Compound & Symmetry & Method & Result \\
\hline
barium strontium palladium oxide BaSr$_{2}$PdO$_{5}$ & Immm & DFT-r2SCAN & shear modulus of elasticity 60.2 GPa; Young's modulus of elasticity 153 GPa; transverse contraction ratio 0.27; mass density 6.03 g/cm³; incompressibility K 111 GPa; universal anisotropy index A^U 0.88 \\
Sc5CrRu6 & Immm & DFT-r2SCAN & average spin moment m$_{s}$ per Cr site including the moments it induces 1.37 μB \\
gallium aluminum oxide Ga$_{2}$Al$_{4}$O$_{9}$ & P$\bar{3}$c1 & DFT-HSE06 & theoretical band gap 6.6 eV \\
thallium bismuth chloride TlBi$_{2}$Cl$_{7}$ & P$\bar{1}$ & r2SCAN+rVV10 & 1D u$_{rms}$(Tl) at 298 K 0.224 Å; 1D u$_{rms}$(Bi) at 298 K 0.144 Å; 1D u$_{rms}$(Cl) at 298 K 0.182 Å \\
tetragonal germanium phosphide & - & DFT-r2SCAN & V$_{zz}$(Ge) -2.98 ×10²¹ V/m²; electric field gradient asymmetry η at the germanium nucleus 0.00; absolute value of eQV_zz/h at the germanium nucleus 14.1 MHz; highest nuclear quadrupole resonance frequency of germanium 2.35 MHz; V$_{zz}$(P) -1.52 ×10²¹ V/m²; electric field gradient asymmetry η at the phosphorus nucleus 0.00 \\
palladium(110)/orthorhombic bismuth vanadate (010) interface & - & r2SCAN+rVV10 & shortest interatomic distance across the interface 2.04 Å; potential step due to the interface dipole -0.496 eV \\
HfGeO4 & I-4m2 & DD-PBE0 & theoretical direct gap E$_{g}$,dir 5.995 eV \\
potassium magnesium arsenide KMgAs & P4/nmm & r2SCAN+rVV10 and r2SCAN & Fröhlich α (electrons) 0.717; electron polaron binding energy E$_{p}$ 19 meV; polaron mass for electrons 0.20 m_0; ⟨ħω_LO⟩ 26 meV \\